Calculated properties

## K2Ce2Se5 [Cmce]
r2SCAN+rVV10 results
net magnetisation per formula unit: 0.00 μ_B

## Bi5Sc3O12 [I-43m, No. 217]
DFT-r2SCAN results
total spin moment: 0.00 μB per formula unit

## Na2NpTaN4 [P2/m, No. 10]
DFT-r2SCAN results
total magnetic moment per formula unit: 0.00 μB

## K2Si4S9 [P1, No. 1]
DFT-r2SCAN results
magnetic moment: 0.00 μB per formula unit